r2SCAN+rVV10 with HSE06 band edges gives Pa-3 RuTe2(110) on P21/m HfS3(001) a ΔEv (RuTe2 relative to HfS3) of 0.98 eV and a ΔEc (RuTe2 relative to HfS3) of -0.25 eV. r2SCAN+rVV10 with HSE06 band edges predicts that P4bm Ba2TiSi2O8(100) on P3121 AlAsO4(0001) has a ΔEv (Ba2TiSi2O8 relative to AlAsO4) of 0.21 eV and a ΔEc (Ba2TiSi2O8 relative to AlAsO4) of -0.16 eV. r2SCAN+rVV10 with HSE06 band edges gives Gd2Ti2O7 (110) (Fd-3m) with a RbBr (110) (Fm-3m) overlayer, coincidence cell 2 (remark: 4f levels left out) a ΔEv (RbBr relative to Gd2Ti2O7) of 0.295 eV and a ΔEc (RbBr relative to Gd2Ti2O7) of 1.16 eV. r2SCAN+rVV10 with HSE06 band edges gives Si (110) (Fd-3m) with a CaNb2O6 (100) (Pbcn) overlayer, coincidence cell 2 a ΔEv (CaNb2O6 relative to Si) of -1.11 eV and a ΔEc (CaNb2O6 relative to Si) of 3.05 eV. r2SCAN+rVV10 with HSE06 band edges gives CaPdF6 (10-11) (R-3) with a C (100) (Fd-3m) overlayer a ΔEv (C relative to CaPdF6) of 2.40 eV and a ΔEc (C relative to CaPdF6) of 3.27 eV. r2SCAN+rVV10 with HSE06 band edges predicts that WO3 (001) (P4/nmm) with a CoAsS (010) (Pca2_1) overlayer has a ΔEv (CoAsS relative to WO3) of 1.76 eV and a ΔEc (CoAsS relative to WO3) of 1.88 eV. r2SCAN+rVV10 with HSE06 band edges predicts that I-42d AgInSe2(101) on P-4m2 InGaSb2(100) [zincblende (110)] has a ΔEv (AgInSe2 relative to InGaSb2) of -0.943 eV and a ΔEc (AgInSe2 relative to InGaSb2) of -0.173 eV. r2SCAN+rVV10 with HSE06 band edges gives AlF3 (10-14) (R-3c) with a SiGe (110) (F-43m) overlayer a ΔEv (SiGe relative to AlF3) of 7.77 eV and a ΔEc (SiGe relative to AlF3) of -1.97 eV.